Calculated properties

Al-site Ge in MoSi2-type Au2Al (1-in-16 replacement) was studied in r²SCAN, where its substitutional energy equals 1.62 eV. Au-site In in A15 V3Au (1-in-8 replacement) was studied in r²SCAN, where its substitutional energy equals 0.53 eV. Within HSE06, Sc-site Cd in monoclinic LaScTl2Se4 in P2/m (1-in-4 replacement) is found to have a substitutional energy of 4.14 eV. Within PBEsol, Pt-site Fe in fluorite-type platinum dialuminide in Fm-3m (1-in-16 replacement) is found to have a substitutional energy of 2.69 eV. S-site Sb in orthorhombic potassium hydrogen sulfide in Cmcm (1-in-8 replacement) was studied in LDA (remark: doubtful: it includes the strain energy of another functional's geometry), where its substitutional energy equals 3.44 eV. Within PBEsol, Ta-site Se in M-type gadolinium tantalate (1-in-4 replacement) is found to have a substitutional energy of 8.64 eV. Cd-site In in rhombohedral Cd2Zn3O5 in R-3m (1-in-8 replacement) was studied in LDA (remark: doubtful: it includes the strain energy of another functional's geometry), where its substitutional energy equals -0.51 eV. Mo-site Re (next to 2 Mo and 6 Ta) in trigonal TaMo2 in P-3m1 (1-in-24 replacement) was studied in HSE06, where its substitutional energy equals -0.66 eV. Within r²SCAN, Ge-site Ga (next to 1 S and 5 Te) in monoclinic Ge6SSeTe4 in Pm (1-in-24 replacement) is found to have a substitutional energy of -0.28 eV. Bi-site Sn (12-fold site) in tetragonal Ba2GaBi5 in I4mm (1-in-20 replacement) was studied in TM (remark: doubtful: it includes the strain energy of another functional's geometry), where its substitutional energy equals -0.14 eV. Within HSE06, Nb-site Ta in hexagonal Nb2Mn3Ge in P6_3/mmc (1-in-12 replacement) (remark: doubtful: it includes the strain energy of another functional's geometry) is found to have a substitutional energy of 0.02 eV. C-site Si in hexagonal Hf4GeC2P in P-6m2 (1-in-8 replacement) was studied in r2SCAN+SOC (remark: doubtful: it includes the strain energy of another functional's geometry), where its substitutional energy equals 2.68 eV. Sc-site Hf in tetragonal Y4ScAs5 in I4/m (1-in-4 replacement) was studied in BEEF-vdW (remark: doubtful: it includes the strain energy of another functional's geometry), where its substitutional energy equals 0.65 eV. Au-site Hg (next to 2 Au and 8 Cu) in tetragonal Au5Cu4Al in P4/mmm (1-in-20 replacement) was studied in PET-OMAD-S (machine-learned potential), where its substitutional energy equals 0.25 eV. Ti-site Nb in tetragonal TiPtNiZn in I-4m2 (1-in-8 replacement) was studied in r2SCAN+SOC (remark: doubtful: it includes the strain energy of another functional's geometry), where its substitutional energy equals 1.19 eV. B-site Se in AlB2-type yttrium diboride (1-in-36 replacement) was studied in r2SCAN+SOC, where its substitutional energy equals -0.01 eV.